Formula; Space group; Method; Result
SrLaRh2In4; No. 38; r²SCAN; "number of 5s electrons per indium atom in filled states 1.1; centre of gravity of the occupied In 5s states with respect to the Fermi energy -5.91 eV; number of 5p electrons per indium atom in filled states 2.1; centre of gravity of the occupied In 5p states with respect to the Fermi energy -2.65 eV"
Sr2Rh3Sb2; No. 12; r²SCAN; "number of 4d electrons per rhodium atom in filled states 8.7; centre of gravity of the occupied Rh 4d states with respect to the Fermi energy -2.01 eV; number of 5s electrons per antimony atom in filled states 1.6; centre of gravity of the occupied Sb 5s states with respect to the Fermi energy -10.06 eV; number of 5p electrons per antimony atom in filled states 3.7; centre of gravity of the occupied Sb 5p states with respect to the Fermi energy -3.56 eV"
SrFe2F6; No. 12; r2SCAN+U; "number of 3d electrons per iron atom in filled states 6.1; occupied Fe 3d band center relative to the valence band maximum -3.42 eV; number of 2p electrons per fluorine atom in filled states 5.8; occupied F 2p band center relative to the valence band maximum -5.35 eV"
La3SbS6; No. 36; r2SCAN+rVV10; "number of 3p electrons per sulfur atom in filled states 4.7; occupied S 3p band center relative to the valence band maximum -2.20 eV"
AlCrWO6; No. 163; r2SCAN+U; "number of 2p electrons per oxygen atom in filled states 5.0; occupied O 2p band center relative to the valence band maximum -3.24 eV"
Fe2Ni3Pt; C2/m; r²SCAN; "number of 3d electrons per iron atom in filled states 6.6; centre of gravity of the occupied Fe 3d states with respect to the Fermi energy -3.47 eV; number of 3d electrons per nickel atom in filled states 8.8; centre of gravity of the occupied Ni 3d states with respect to the Fermi energy -2.21 eV; number of 5d electrons per platinum atom in filled states 9.1; centre of gravity of the occupied Pt 5d states with respect to the Fermi energy -4.07 eV"
Ba2Pd7In12; No. 174; r²SCAN; "number of 5p electrons per indium atom in filled states 2.1; centre of gravity of the occupied In 5p states with respect to the Fermi energy -3.18 eV"
YScC; No. 11; r2SCAN+rVV10; "number of 4d electrons per yttrium atom in filled states 1.9; number of 3d electrons per scandium atom in filled states 1.6; centre of gravity of the occupied Sc 3d states with respect to the Fermi energy -1.85 eV; number of 2p electrons per carbon atom in filled states 3.5; centre of gravity of the occupied C 2p states with respect to the Fermi energy -2.23 eV"
Sr2YSbO6; No. 148; r²SCAN; "number of 4d electrons per yttrium atom in filled states 1.3; occupied Y 4d band center relative to the valence band maximum -2.23 eV; number of 5s electrons per antimony atom in filled states 0.7; occupied Sb 5s band center relative to the valence band maximum -7.06 eV; number of 5p electrons per antimony atom in filled states 1.1; occupied Sb 5p band center relative to the valence band maximum -3.90 eV"
YNiGe; No. 62; r²SCAN; "number of 4p electrons per germanium atom in filled states 3.2; centre of gravity of the occupied Ge 4p states with respect to the Fermi energy -2.79 eV"
Rb7DyFe6O2(PO4)8; P-1; r2SCAN+U; "number of 4p electrons per rubidium atom in filled states 6.0; occupied Rb 4p band center relative to the valence band maximum -9.29 eV; number of 5d electrons per dysprosium atom in filled states 1.2; occupied Dy 5d band center relative to the valence band maximum -3.84 eV; number of 3d electrons per iron atom in filled states 5.6; occupied Fe 3d band center relative to the valence band maximum -5.62 eV"
AgAsSeS; No. 6; r²SCAN; "number of 4d electrons per silver atom in filled states 9.9; centre of gravity of the occupied Ag 4d states with respect to the Fermi energy -3.50 eV; number of 4s electrons per arsenic atom in filled states 1.8; centre of gravity of the occupied As 4s states with respect to the Fermi energy -11.16 eV; number of 4p electrons per arsenic atom in filled states 2.8; number of 4p electrons per selenium atom in filled states 4.3"
C7H7BrOS; P212121; r2SCAN+rVV10; "number of 3p electrons per sulfur atom in filled states 2.7; occupied S 3p band center relative to the valence band maximum -4.67 eV; number of 4p electrons per bromine atom in filled states 5.0; occupied Br 4p band center relative to the valence band maximum -2.33 eV"
YCu2Ge2; No. 139; r²SCAN; "number of 4d electrons per yttrium atom in filled states 2.2; centre of gravity of the occupied Y 4d states with respect to the Fermi energy -2.89 eV; number of 3d electrons per copper atom in filled states 9.7; centre of gravity of the occupied Cu 3d states with respect to the Fermi energy -3.65 eV; number of 4s electrons per germanium atom in filled states 1.4; centre of gravity of the occupied Ge 4s states with respect to the Fermi energy -9.45 eV"
Ba2Pd6BSb; No. 166; r²SCAN; "number of 5p electrons per barium atom in filled states 6.0; centre of gravity of the occupied Ba 5p states with respect to the Fermi energy -13.42 eV; number of 4d electrons per palladium atom in filled states 9.4; centre of gravity of the occupied Pd 4d states with respect to the Fermi energy -2.85 eV; number of 2p electrons per boron atom in filled states 2.4; centre of gravity of the occupied B 2p states with respect to the Fermi energy -4.15 eV"
CsHoMnCl6; No. 149; r2SCAN+U+rVV10; "number of 5p electrons per cesium atom in filled states 6.0; occupied Cs 5p band center relative to the valence band maximum -6.52 eV; number of 5d electrons per holmium atom in filled states 1.7; number of 3d electrons per manganese atom in filled states 5.2; occupied Mn 3d band center relative to the valence band maximum -2.53 eV; number of 3p electrons per chlorine atom in filled states 5.6"